Calculated properties

| crystal | symmetry | case | theory | Seebeck coefficient at 600 K and a carrier concentration of 1e+18 cm⁻³ [μV K⁻¹] | Seebeck coefficient at 600 K and a carrier concentration of 1e+19 cm⁻³ [μV K⁻¹] | Seebeck coefficient at 600 K and a carrier concentration of 1e+20 cm⁻³ [μV K⁻¹] | Seebeck coefficient at 600 K and a carrier concentration of 1e+21 cm⁻³ [μV K⁻¹] |
|---|---|---|---|---|---|---|---|
| ScSeS | C2/m | holes | HSE06+SOC | 664 | 468 | 285 | 132 |
| Sm4O4Se3 | Amm2 | p-type transport | r²SCAN+SOC | 702 | 504 | 312 | 127 |